Crystal & Space group & Method & Remark & Pugh's ratio B/G & Longitudinal wave velocity [km s⁻¹] & Transverse acoustic velocity [km s⁻¹] & Mean acoustic wave velocity [km s⁻¹] & Debye temperature [K] & Minimum lattice thermal conductivity κ$_{min}$ [W/(m K)] \\
\hline
PuSe & R-3m, no. 166 & r2SCAN meta-GGA & metallic, and in good metals electrons carry most of the heat & 1.45 & 3.41 & 2.04 & 2.26 & 228 & 0.48 \\